Computed values

Task: estimate the vdW-DF3-opt2 result for IrPt10Rh (I4/mmm).
Answer: conventional cell volume 362.6 Å³, number of atoms in the cell 24 and volume per atom 15.11 Å³

Q: What does PBEsol give for Ga3NPSb (P1)?
A: The conventional cell volume (6 atoms) is 113.7 Å³ and the volume per atom is 18.94 Å³.

Task: estimate the GFN1-xTB (tight binding) result for CaGa4O7 (C2/c).
Answer: conventional cell volume 636.3 Å³ and number of atoms in the cell 48

Task: estimate the PBEsol result for Be2Rh (Fd-3m).
Answer: conventional cell volume 226.1 Å³, number of atoms in the cell 24 and volume per atom 9.420 Å³

Q: What does PBEsol+U give for BaMgOPo (P63mc)?
A: The conventional cell volume is 221.4 Å³ and the number of atoms in the cell is 8.

Task: estimate the PBE result for BrKNO8Rb (F222).
Answer: conventional cell volume 834.4 Å³ and number of atoms in the cell 48

Task: estimate the r2SCAN result for CuGa3Sc2 (Pmm2).
Answer: conventional cell volume (Z = 1) 102.1 Å³

Q: What does HSE06 give for Al4As7GaIn3Sb (Pm)?
A: The conventional cell volume (16 atoms) is 409.7 Å³.

Task: estimate the r2SCAN result for Pd5ScSe (P4/mmm).
Answer: conventional cell volume (Z = 1) 115.1 Å³

Task: estimate the r2SCAN result for BiPdY4 (P2_1/m).
Answer: conventional cell volume 343.2 Å³ and number of atoms in the cell 12

Q: What does r2SCAN give for CsLiO4W (I-4)?
A: The conventional cell volume (Z = 2) is 308.1 Å³.

Q: What does PET-OMat-S (machine-learned potential) give for MgTe4Zn3 (P3m1)?
A: The conventional cell volume is 246.3 Å³, the number of formula units Z is 1 and the volume per atom is 30.79 Å³.

Q: What does r2SCAN give for GaLu3N (Pm-3m)?
A: The conventional cell volume (Z = 1) is 96.85 Å³.

Task: estimate the PBEsol result for wurtzite AlSb (P6_3mc).
Answer: conventional cell volume (Z = 2) 117.2 Å³

Task: estimate the r2SCAN result for Heusler MgNi2In (Fm-3m).
Answer: conventional cell volume 229.0 Å³ and number of atoms in the cell 16

Task: estimate the r2SCAN result for CaNi8Sn4Sr (I422).
Answer: conventional cell volume 465.6 Å³ and number of formula units Z 2

Task: estimate the BLYP result for Ag2CuSc3 (P-3m1).
Answer: conventional cell volume 238.7 Å³, number of formula units Z 2 and volume per atom 19.89 Å³

Task: estimate the PW91 result for As2In6P3Sb (P3m1).
Answer: conventional cell volume 353.8 Å³ and number of formula units Z 1

Q: What does PET-OMAD-S (machine-learned potential) give for Al3Pt2 (P-3m1)?
A: The conventional cell volume (5 atoms) is 79.30 Å³ and the volume per atom is 15.86 Å³.

Q: What does r2SCAN+rVV10 give for RbAgSnCl6 (P-31c)?
A: The conventional cell volume (Z = 2) is 553.1 Å³ and the volume per atom is 30.73 Å³.

Q: What does PET-MAD-S 1.6 (machine-learned potential) give for delta3-MoN?
A: The conventional cell volume (16 atoms) is 161.0 Å³ and the volume per atom is 10.06 Å³.

Task: estimate the LDA result for AlMn3 (P6_3/mmc) (remark: not the ground state; doubtful).
Answer: conventional cell volume 86.73 Å³ and number of atoms in the cell 8

Q: What does r2SCAN+rVV10 give for Mo2S3Se2Te3W2 (Pm)?
A: The conventional cell volume is 260.2 Å³ and the number of atoms in the cell is 12.

Task: estimate the PBEsol+D3(BJ) result for Hg3SSe2 (I-4m2).
Answer: conventional cell volume 324.4 Å³ and number of atoms in the cell 12